Calculated properties

* HfTa2C3 (space group Immm, no. 71): r2SCAN meta-GGA theoretical density 13.87 g/cm3, decomposition energy (negative if stable) 4 meV/atom, atomization energy per atom 8.37 eV atom⁻¹, electronic DOS g(EF) 0.26 per eV per atom
* YMgS2 (space group R-3m, no. 166): r²SCAN+rVV10 theoretical density 3.82 g/cm3, decomposition energy (negative if stable) 105 meV/atom, atomization energy per atom 4.98 eV atom⁻¹, electronic DOS g(EF) 0.34 per eV per atom
* Ba3YSb2O9 (space group P-3m1, no. 164): r2SCAN meta-GGA theoretical density 6.52 g/cm3, atomization energy per atom 5.43 eV atom⁻¹
* FeAsS (space group P21/c): r2SCAN meta-GGA theoretical density 6.34 g/cm3, decomposition energy (negative if stable) 5 meV/atom, atomization energy per atom 3.86 eV atom⁻¹; vs experiment: density = 6.162 g/cm³ (arsenopyrite, X-ray density)
* NiAsP (space group Pmn2_1, no. 31): r²SCAN+rVV10 theoretical density 6.14 g/cm3, decomposition energy (negative if stable) 21 meV/atom, atomization energy per atom 4.20 eV atom⁻¹, electronic DOS g(EF) 0.32 per eV per atom
* Zn2MnPd2O8 (space group C2/m): r²SCAN+rVV10 theoretical density 6.25 g/cm3, decomposition energy (negative if stable) 42 meV/atom, atomization energy per atom 4.18 eV atom⁻¹
* NaRhIn2 (space group Cmcm): r2SCAN meta-GGA theoretical density 6.87 g/cm3, decomposition energy (negative if stable) 70 meV/atom, electronic DOS g(EF) 0.37 per eV per atom
* Bi3O3(OH)F2 (space group P1), no spin: r2SCAN meta-GGA theoretical density 7.40 g/cm3, atomization energy per atom 3.82 eV atom⁻¹